First-principles data

Al<sub>2</sub>CuIr (Fm-3m) by r2SCAN -> phonon-limited resistivity at 300 K along the most conductive direction (r2SCAN) 11.43 μΩ cm, ρ<sub>max</sub>/ρ<sub>min</sub> over crystal directions in r2SCAN 1.00, phonon contribution to the resistivity at 77 K (Ziman formula, r2SCAN meta-GGA) 2.23 μΩ cm, relative temperature coefficient of the electron-phonon resistivity, d(ln ρ)/dT, at 300 K 0.355 % per K, r2SCAN Drude scattering time τ at 300 K 7.9 fs, unscreened plasma frequency ω<sub>p</sub> from the r²SCAN functional 7.38 eV
Cu2DyGe2 (I4/mmm, No. 139) by r2SCAN -> phonon-limited resistivity at 300 K along the most conductive direction (r2SCAN) 13.28 μΩ cm, ρ<sub>max</sub>/ρ<sub>min</sub> over crystal directions in r2SCAN 1.10, phonon contribution to the resistivity at 77 K (Ziman formula, r2SCAN meta-GGA) 2.45 μΩ cm, temperature coefficient of the phonon-limited resistivity at 300 K in r2SCAN 0.355 % per K, r2SCAN Drude scattering time τ at 300 K 15.3 fs, unscreened plasma frequency ω<sub>p</sub> from the r²SCAN functional 4.84 eV